First-principles data

- double perovskite Nd$_{2}$CoMnO$_{6}$, (10-1) face, top layer O, then O, O and Nd$_{2}$CoMn: r2SCAN+U surface energy per unit area 1.55 J m⁻²
- hexagonal GdCd$_{2}$ in P6/mmm, #191, (10-10) face, top layer Cd, then Gd: r2SCAN surface energy per unit area 1.18 J m⁻²
- tetragonal SrAu$_{2}$Si$_{2}$ in I4/mmm, #139, (001) face, top layer a half layer of Au, then Si: r2SCAN surface energy per unit area 1.16 J m⁻²
- tetragonal Nb$_{5}$GeSb$_{2}$ in I4/mcm, #140, (211) face: r2SCAN+rVV10 surface energy per unit area 1.91 J m⁻²
- BaSrMgP2 in Cmc21, (021) surface: r2SCAN+rVV10 (remark: may be polar) surface energy per unit area 0.86 J m⁻²
- CuAl2-type FeSn$_{2}$, (112) face: r2SCAN surface energy per unit area 0.82 J m⁻²
- tetragonal Rh$_{3}$PtAl$_{4}$ in P4/mmm, #123, (110) face, film thickness 10.4 Å: PBEsol surface energy per unit area 1.91 J m⁻²
- trigonal ZrPtB in P-3m1, #164, (0001) face: r2SCAN surface energy per unit area 0.99 J m⁻²
- wurtzite MgSe, (10-10) face: r2SCAN surface energy per unit area 0.50 J m⁻²
- tetragonal Zr$_{6}$ReOs$_{2}$ in I4/mcm, #140, (110) face: r2SCAN surface energy per unit area 1.93 J m⁻²
- Ca2PdAl3 in P63/mmc, (10-11) surface, ending in half a plane of Pd over Al: r2SCAN surface energy per unit area 1.09 J m⁻²
- VSn2 in P6222, (0001) surface, 9.7 Å film: HSE12 (remark: doubtful: it includes the strain energy of another functional's geometry) surface energy per unit area 0.36 J m⁻²
- hexagonal NbNi$_{2}$ in P6$_{3}$/mmc, #194, (10-10) face, film thickness 12.3 Å: BEEF-vdW (remark: doubtful: it includes the strain energy of another functional's geometry) surface energy per unit area 2.37 J m⁻²
- ZnSiO3 in Ibam, (100) surface, ending in half a plane of Zn over 2 O: r2SCAN surface energy per unit area 0.88 J m⁻²
- orthorhombic ZrSnTe$_{4}$ in Cmc2$_{1}$, #36, (041) face: r2SCAN+rVV10 surface energy per unit area 0.24 J m⁻²
- tetragonal ZrPd$_{7}$As$_{2}$ in I4/mmm, #139, (100) face, film thickness 8.1 Å: PBEsol surface energy per unit area 1.45 J m⁻²